At the r2SCAN level, VFeCoIr (space group Pmmm, no. 47) shows a hull distance of 165 meV per atom, a crystal binding energy relative to isolated atoms of 5.54 eV/atom, a total DOS at the Fermi energy of 0.73 per eV per atom, a γ$_{band}$ of 6.88 mJ/(mol K²), a density ρ of 11.89 g/cm3 and a ΔH$_f$ (incl. SOC) of -0.246 eV/atom.
At the r2SCAN level, LaPdGa3 (space group I4mm) shows a hull distance of 19 meV per atom, a crystal binding energy relative to isolated atoms of 4.11 eV/atom, a total DOS at the Fermi energy of 0.41 per eV per atom, a γ$_{band}$ of 4.90 mJ/(mol K²) and a density ρ of 7.54 g/cm3.
According to r2SCAN+rVV10, La4GeSbS2 (space group P2/m) has a hull distance of 51 meV per atom, a crystal binding energy relative to isolated atoms of 5.58 eV/atom, a total DOS at the Fermi energy of 0.30 per eV per atom, a γ$_{band}$ of 5.60 mJ/(mol K²), a density ρ of 5.81 g/cm3 and a ΔH$_f$ (incl. SOC) of -1.845 eV/atom.
According to r2SCAN, Mg$_2$IrGe (space group P6$_3$/mmc, no. 194) has a hull distance of 0.0 meV per atom, a crystal binding energy relative to isolated atoms of 4.13 eV/atom, a total DOS at the Fermi energy of 0.26 per eV per atom, a γ$_{band}$ of 2.44 mJ/(mol K²), a density ρ of 7.54 g/cm3 and a ΔH$_f$ (incl. SOC) of -0.516 eV/atom.